Calculated properties

DFT (r2SCAN) run on Y2Au7Al12 (P-3) finished: DOS(E_F) (with SOC) = 0.30 per eV per atom
DFT (r2SCAN) run on orthorhombic NaAm(CO₃)₂ (No. 26) finished: absolute local spin moment on Am including SOC = 5.39 μB
DFT (r2SCAN) run on Mg3Ag2Ga (P4/mmm) finished: CIE L* = 93, CIE 1976 a* coordinate = 0.00, CIELAB b* = 2, CIELAB chroma = 2
DFT (r2SCAN) run on rhombohedral ordered CaSn₀.₇₅Ge₀.₂₅N₂ (No. 166) finished: mean atoms-in-molecules (AIM) basin volume for Ca = 11.3 Å3, mean atoms-in-molecules (AIM) basin volume for Sn = 11.7 Å3, mean atoms-in-molecules (AIM) basin volume for Ge = 9.2 Å3, mean atoms-in-molecules (AIM) basin volume for N = 14.1 Å3
DFT (PBEsol) run on orthorhombic SrV₁₀O₁₅ (No. 64), uniaxially strained by +1% along [010] finished: net spin moment = 0.23 Bohr magnetons per atom
hybrid DFT (HSE06) run on tetragonal KBaUO₄ (No. 107) finished: size of the largest magnetic moment inside any uranium atomic sphere = 0.84 μB
DFT (PBEsol) run on orthorhombic Cd₂SO (No. 26) finished: average volume per atom = 20.1 Å³/atom
DFT (r2SCAN) run on tetragonal Na₂IrF₆ (No. 136) finished: valence band effective density of states N_v at room temperature = 7.6e+20 cm⁻³, spacing between the uppermost valence band and the next one of like spin = 0.00 eV, energy separation between the spin-up and spin-down valence-band maxima = 0.30 eV
DFT (LDA) run on rhombohedral BaZrNi₂Sb₂ (No. 160) finished: average volume per atom = 22.1 Å³/atom
DFT (r2SCAN) run on tetragonal Ti₄GaGe₇ (No. 119) finished: average partial charge on titanium by Bader partitioning = 1.29 e, average partial charge on gallium by Bader partitioning = -0.13 e, average partial charge on germanium by Bader partitioning = -0.72 e
DFT (r2SCAN) run on monoclinic Cu₂In₂O₅ (No. 13) finished: net spin moment = 0.00 Bohr magnetons per atom
DFT (r2SCAN) run on orthorhombic YCrO₃ (No. 62), uniaxial strain ∥ [100]: +1.6%, transverse dimensions constant (remark: not the ground state) finished: direction-averaged hole mass m_h (harmonic mean) = 2.737 m_0, largest atomic spin magnetic moment = 2.833 μB, E_strained − E_unstrained = 2.778 meV per atom, applied uniaxial stress (σ > 0 for tension) = 5.479 GPa [expt.: unstrained YCrO3 (orthorhombic perovskite, Pnma): ordered moment = 3 μB (for Cr, neutron diffraction)]